{"formula": "HfSe3", "sg": "Cmcm", "xc": "HSE06+D3", "longest center-to-vertex distance in the Hf coordination polyhedron [Å]": 2.853}